Computed values

Formula & Symmetry & System & Functional & Cleavage energy E$_{cl}$ [J/m2] \\
\hline
stibnite Sb$_2$S$_3$ & - & 2D sheet, 1 layer & MACE-MPA-0+D3(BJ) (machine-learned potential) & 0.55 \\
InSiS$_3$ & No. 162 & 2D sheet, 2 layers & r2SCAN+D3(BJ) & 0.29 \\
MnNiS4 & C2/m & sheet, 1 layer & rVV10 & 0.49 \\
Ni$_2$PTe$_2$ & No. 194 & 2D sheet, 1 layer & r2SCAN+D3(BJ) & 0.46 \\
Bi5SbS3Te6 & Cm & sheet, 1 layer & PET-OMAD-S+D3(BJ) (machine-learned potential) & 0.64 \\
Ca$_2$HgBr$_6$ & No. 12 & 2D sheet, 1 layer & r2SCAN+D3(BJ) & 0.18 \\
Tl$_2$O & No. 166 & 2D sheet, 4 layers & rev-vdW-DF2 & 0.30 \\
NbWS$_2$Te$_2$ & No. 8 & 2D sheet, 2 layers & r2SCAN+D3(BJ) & 0.52 \\
RuS & No. 129 & 2D sheet, 2 layers & vdW-DF2 & 0.33 \\
ScGe$_2$Sb$_3$Te$_8$ & No. 8 & 2D sheet, 2 layers & rVV10 & 0.46 \\
MgS$_2$C$_2$O$_6$F$_6$ & No. 148 & 2D sheet, 1 layer & r2SCAN+D3(BJ) & 0.12 \\
CuClI & No. 12 & 2D sheet, 1 layer & rev-vdW-DF2 & 0.29 \\
InClBr$_2$ & No. 5 & 2D sheet, 1 layer & rVV10 & 0.23 \\
Sn$_2$PtS$_5$Se & No. 8 & 2D sheet, 1 layer & PET-MAD-S 1.6+D3(BJ) (machine-learned potential) & 0.34 \\
CoTeI & P21/m & sheet, 1 layer & r2SCAN+rVV10 & 0.27 \\
In2TeSe & Cm & sheet, 1 layer & HSE06+D3 & 0.22 \\